| compound | space group | functional | result | observed |
|---|---|---|---|---|
| cubic La2O3 | - | HSE06+D3 | theoretical direct band gap 5.15 eV | La2O3 (C-form, Ia-3): optical gap 5.6 eV (film, onset of strong absorption, UV absorption edge) |
| SiS2 | P21/c | GW (G0W0@r²SCAN) | theoretical direct band gap 5.10 eV; quasiparticle renormalization factor Z at the VBM 0.78; quasiparticle residue at the bottom of the conduction band 0.81 | - |
| monoclinic FrCuS3 | C2/c | HSE06 | theoretical direct band gap 2.14 eV; theoretical fundamental gap including spin–orbit effects 1.93 eV; theoretical direct band gap with SOC 2.14 eV | - |
| monoclinic Zn2ZrGeN4 | Pc | r2SCAN | theoretical direct band gap 3.07 eV | - |
| orthorhombic Ag2CuTaS4 | Pmn21 | HSE06 | theoretical direct band gap 2.38 eV; theoretical fundamental gap including spin–orbit effects 2.16 eV; theoretical direct band gap with SOC 2.35 eV | - |
| orthorhombic VSe2 | Fmm2 | HSE06 | theoretical direct band gap 0.89 eV | - |
| orthorhombic KBa2PaS5 | Immm | r²SCAN+rVV10 | theoretical direct band gap 1.86 eV; theoretical fundamental gap including spin–orbit effects 1.60 eV | - |
| monoclinic KZnNpO5 | C2/c | HSE06 | theoretical direct band gap 2.88 eV; theoretical fundamental gap including spin–orbit effects 2.32 eV; theoretical direct band gap with SOC 2.32 eV | - |